SCAN predicts that Ti3TaNb2C6 (space group P2/m) (remark: doubtful: it includes the strain energy of another functional's geometry) has a ΔEf of -0.9 eV atom⁻¹.